DFT results

Calculations on AuCuAgI$_4$ (space group C2) with GFN1-xTB (tight binding) yield a cell volume V (14 atoms) of 467.7 Å³.